Simulation summary

* Ti2Co4GaAl (I-4m2): PET-OMat-S (machine-learned potential) volume of the conventional unit cell 399.7 Å³, number of atoms in the cell 32
* Co3IrGa4 (Pmmm): DFT-r2SCAN volume of the conventional unit cell (Z = 1) 98.54 Å³
* NbRh2Zn (I4/mmm): DFT-r2SCAN volume of the conventional unit cell (8 atoms) 116.5 Å³
* HfNF (P63/mmc): DFT-r2SCAN volume of the conventional unit cell (18 atoms) 245.3 Å³
* antifluorite lithia: DFT-PBEsol volume of the conventional unit cell (Z = 4) 96.21 Å³
* EuGe2-type strontium digermanide: DFT-r2SCAN volume of the conventional unit cell 76.08 Å³, number of atoms in the cell 3
* Zn3Ni13O16 (P4/mmm): r²SCAN+U volume of the conventional unit cell (32 atoms) 296.0 Å³, volume per atom 9.250 Å³
* K2NaSbO4 (I-4): DFT-PBEsol volume of the conventional unit cell (Z = 2) 293.4 Å³
* SbNO (Cc): rVV10 volume of the conventional unit cell (Z = 4) 238.9 Å³, volume per atom 19.91 Å³
* Ca6Al2O (C2/m): DFT-r2SCAN volume of the conventional unit cell 480.8 Å³, number of atoms in the cell 18
* Pb8S5SeTe2 (P2/m): DFT-r2SCAN volume of the conventional unit cell 463.8 Å³, number of formula units Z 1, volume per atom 28.99 Å³
* arsenic (Cmce): PBE+D3(BJ) volume of the conventional unit cell (8 atoms) 173.9 Å³
* Sc2InYN4 (R-3m): DFT (LDA) volume of the conventional unit cell (hexagonal axes, 24 atoms) 286.9 Å³
* AgCu5 (P4/mmm): EAM (force field) volume of the conventional unit cell 78.20 Å³, number of formula units Z 1, volume per atom 13.03 Å³
* Pd2Se3 (R-3c): DFT-PBEsol volume of the conventional unit cell (hexagonal axes, Z = 6) 594.4 Å³
* BaCdS2 (Pnma): r²SCAN+rVV10 volume of the conventional unit cell 421.0 Å³, number of atoms in the cell 16, volume per atom 26.31 Å³
* Pd3Ga7 (Im-3m): DFT-PBEsol volume of the conventional unit cell 666.7 Å³, number of atoms in the cell 40
* Ho2CuB4O10 (P21/c): r²SCAN+U volume of the conventional unit cell 305.3 Å³, number of formula units Z 2
* C10H10O6 (C2/c): r²SCAN+rVV10 volume of the conventional unit cell 899.6 Å³, number of formula units Z 4
* SrCo2As2 (I4/mmm): SevenNet-l3i5 (machine-learned potential) volume of the conventional unit cell (10 atoms) 184.3 Å³
* Pb2ZrGeN4 (Cm): optB88-vdW volume of the conventional unit cell 274.8 Å³, number of formula units Z 2, volume per atom 17.18 Å³
* TaRuCu4 (F-43m): MACE-MPA-0 (machine-learned potential) volume of the conventional unit cell (24 atoms) 304.6 Å³
* V5Mo (Cmmm): HISS (remark: doubtful: it relaxed to a cell whose proportions differ from the given one's by over 8%) volume of the conventional unit cell (Z = 2) 160.3 Å³
* Ti2SnC MAX phase (P63/mmc): rVV10 volume of the conventional unit cell 122.1 Å³, number of formula units Z 2